[r2SCAN meta-GGA] triclinic WTa3Lu12O28 [P1]: calculated density = 9.73 g/cm3, energy above the convex hull of competing phases = 30 meV per atom, atomisation energy per atom = 7.30 eV atom⁻¹